DFT results

compound  space group  case  functional  surface energy [J/m²]
(100)-oriented Co<sub>2</sub>NiAgAl<sub>4</sub> surface  Cmmm  15.1 Å thick  PET-OMat-S (machine-learned potential)  1.70
(001)-oriented MgCuGe surface  P4/nmm  -  r2SCAN meta-GGA  0.86
(11-22)-oriented Fe<sub>4</sub>GeO<sub>8</sub> surface  P6<sub>3</sub>mc  -  r2SCAN meta-GGA  1.11
(001)-oriented Cs<sub>3</sub>Hg<sub>4</sub> surface  Immm  -  r²SCAN+rVV10  0.17